DFT results

Ta₂H [P4₂/mmc, No. 131] was studied in r2SCAN, where its unit cell volume (12 atoms) equals 157.6 Å³ and its volume per atom equals 13.13 Å³. Sn₂CrO₆ [P2₁/c, No. 14] was studied in r2SCAN+U+rVV10, where its unit cell volume equals 805.0 Å³ and its number of formula units Z equals 8. Within r2SCAN+U, Fe₃O₄ [P4₁, No. 76] is found to have a unit cell volume (Z = 4) of 300.7 Å³. Within rVV10, Ti₅HfTe₁₈ [P1, No. 1] is found to have a volume of the conventional unit cell (24 atoms) of 689.3 Å³ and a volume per atom of 28.72 Å³. Sc₂PdO₄ [I4/mmm, No. 139] was studied in r2SCAN, where its unit-cell volume (14 atoms) equals 158.6 Å³. Within r2SCAN, Fe₃CrZr₂ [Amm2, No. 38] is found to have a cell volume V (Z = 4) of 368.4 Å³ and a volume per atom of 15.35 Å³. TiN was studied in revPBE, where its conventional cell volume equals 77.67 Å³ and its number of formula units Z equals 4. Ca₂Sb₃ [Pnna, No. 52] was studied in r2SCAN+rVV10, where its cell volume (20 atoms) equals 583.4 Å³ and its volume per atom equals 29.17 Å³.